With r2SCAN meta-GGA, we obtain for BaF$_{4}$H$_{2}$O$_{2}$Te (Pmn2$_{1}$) a Pugh's ratio B/G of 2.36, a longitudinal acoustic velocity of 3.63 km/s, a transverse elastic wave velocity v$_{t}$ of 1.89 km/s, an average sound velocity of 2.11 km/s, a θ$_{D}$ of 263 K and a κ$_{L}$,min of 0.72 W/(m·K).
Calculations on La$_{2}$Pd$_{9}$Sc (P4/mmm) with r2SCAN meta-GGA (remark: metallic, and in good metals electrons carry most of the heat) yield a Pugh's ratio B/G of 2.62, a longitudinal acoustic velocity of 4.40 km/s, a transverse elastic wave velocity v$_{t}$ of 2.21 km/s, an average sound velocity of 2.48 km/s, a θ$_{D}$ of 284 K and a κ$_{L}$,min of 0.73 W/(m·K).
With r2SCAN meta-GGA, we obtain for Nb$_{6}$SnW (Pm$\bar{3}$) (remark: metallic, and in good metals electrons carry most of the heat) a Pugh's ratio B/G of 2.29, a longitudinal acoustic velocity of 5.52 km/s, a transverse elastic wave velocity v$_{t}$ of 2.90 km/s, an average sound velocity of 3.24 km/s, a θ$_{D}$ of 368 K and a κ$_{L}$,min of 0.91 W/(m·K).
With r2SCAN meta-GGA, we obtain for Co4ZnGa5 (P4/mmm) (remark: metallic, and in good metals electrons carry most of the heat) a Pugh's ratio B/G of 2.41, a longitudinal acoustic velocity of 5.14 km/s, a transverse elastic wave velocity v$_{t}$ of 2.66 km/s, an average sound velocity of 2.98 km/s, a θ$_{D}$ of 383 K and a κ$_{L}$,min of 1.1 W/(m·K).
Calculations on Mg$_{2}$Pd$_{3}$Zr$_{2}$ (R3m) with r2SCAN meta-GGA (remark: metallic, and in good metals electrons carry most of the heat) yield a Pugh's ratio B/G of 2.50, a longitudinal acoustic velocity of 4.95 km/s, a transverse elastic wave velocity v$_{t}$ of 2.53 km/s, an average sound velocity of 2.83 km/s, a θ$_{D}$ of 316 K and a κ$_{L}$,min of 0.78 W/(m·K).
With r2SCAN meta-GGA, we obtain for Ca$_{3}$Cu$_{8}$ (Im$\bar{3}$m) (remark: metallic, and in good metals electrons carry most of the heat) a Pugh's ratio B/G of 2.21, a longitudinal acoustic velocity of 4.52 km/s, a transverse elastic wave velocity v$_{t}$ of 2.40 km/s, an average sound velocity of 2.69 km/s, a θ$_{D}$ of 313 K and a κ$_{L}$,min of 0.79 W/(m·K).
With r2SCAN meta-GGA, we obtain for Cr2MnPd9 (P4/mmm) (remark: metallic, and in good metals electrons carry most of the heat) a Pugh's ratio B/G of 2.97, a longitudinal acoustic velocity of 4.82 km/s, a transverse elastic wave velocity v$_{t}$ of 2.33 km/s, an average sound velocity of 2.61 km/s, a θ$_{D}$ of 317 K and a κ$_{L}$,min of 0.88 W/(m·K).
With r2SCAN meta-GGA, we obtain for Pt7SnGe2 (I4/mmm) (remark: metallic, and in good metals electrons carry most of the heat) a Pugh's ratio B/G of 3.59, a longitudinal acoustic velocity of 4.17 km/s, a transverse elastic wave velocity v$_{t}$ of 1.88 km/s, an average sound velocity of 2.12 km/s, a θ$_{D}$ of 248 K and a κ$_{L}$,min of 0.68 W/(m·K).
With r2SCAN meta-GGA, we obtain for S$_{5}$Sc$_{7}$Sn (Cmcm) (remark: metallic, and in good metals electrons carry most of the heat) a Pugh's ratio B/G of 2.06, a longitudinal acoustic velocity of 6.34 km/s, a transverse elastic wave velocity v$_{t}$ of 3.44 km/s, an average sound velocity of 3.84 km/s, a θ$_{D}$ of 427 K and a κ$_{L}$,min of 1.0 W/(m·K).
With r2SCAN meta-GGA, we obtain for CoFe$_{14}$Si (Cmmm) (remark: metallic, and in good metals electrons carry most of the heat) a Pugh's ratio B/G of 2.34, a longitudinal acoustic velocity of 5.98 km/s, a transverse elastic wave velocity v$_{t}$ of 3.12 km/s, an average sound velocity of 3.49 km/s, a θ$_{D}$ of 459 K and a κ$_{L}$,min of 1.3 W/(m·K).
Calculations on CN$_{3}$O$_{3}$Sc$_{8}$ (R$\bar{3}$m) with r2SCAN meta-GGA (remark: metallic, and in good metals electrons carry most of the heat) yield a Pugh's ratio B/G of 1.42, a longitudinal acoustic velocity of 8.91 km/s, a transverse elastic wave velocity v$_{t}$ of 5.37 km/s, an average sound velocity of 5.94 km/s, a θ$_{D}$ of 768 K and a κ$_{L}$,min of 2.1 W/(m·K).
Calculations on FePb$_{3}$Zr$_{5}$ (P6$_{3}$/mcm) with r2SCAN meta-GGA (remark: metallic, and in good metals electrons carry most of the heat) yield a Pugh's ratio B/G of 1.72, a longitudinal acoustic velocity of 4.44 km/s, a transverse elastic wave velocity v$_{t}$ of 2.54 km/s, an average sound velocity of 2.82 km/s, a θ$_{D}$ of 300 K and a κ$_{L}$,min of 0.68 W/(m·K).
Calculations on B$_{2}$CoO$_{6}$Si (R$\bar{3}$) with r²SCAN+U yield a Pugh's ratio B/G of 1.79, a longitudinal acoustic velocity of 9.15 km/s, a transverse elastic wave velocity v$_{t}$ of 5.18 km/s, an average sound velocity of 5.76 km/s, a θ$_{D}$ of 849 K and a κ$_{L}$,min of 2.7 W/(m·K).
With r2SCAN meta-GGA, we obtain for B-type promethia a Pugh's ratio B/G of 2.42, a longitudinal acoustic velocity of 5.41 km/s, a transverse elastic wave velocity v$_{t}$ of 2.79 km/s, an average sound velocity of 3.13 km/s, a θ$_{D}$ of 374 K and a κ$_{L}$,min of 0.99 W/(m·K).
With r²SCAN+U, we obtain for quadruple perovskite CaCu$_{3}$Mn$_{4}$O$_{12}$ a Pugh's ratio B/G of 1.67, a longitudinal acoustic velocity of 8.33 km/s, a transverse elastic wave velocity v$_{t}$ of 4.81 km/s, an average sound velocity of 5.34 km/s, a θ$_{D}$ of 755 K and a κ$_{L}$,min of 2.3 W/(m·K).
With r2SCAN meta-GGA, we obtain for Ni2CuZn3 (P4/mmm) (remark: metallic, and in good metals electrons carry most of the heat) a Pugh's ratio B/G of 3.01, a longitudinal acoustic velocity of 5.05 km/s, a transverse elastic wave velocity v$_{t}$ of 2.42 km/s, an average sound velocity of 2.73 km/s, a θ$_{D}$ of 356 K and a κ$_{L}$,min of 1.1 W/(m·K).